Calculated properties

| crystal | space group | method | average on-site force constant of Y [N/m] | average on-site force constant of Te [N/m] | average on-site force constant of S [N/m] |
|---|---|---|---|---|---|
| Y2Te2S | Ibam | r²SCAN+rVV10 | 107 | 82 | 119 |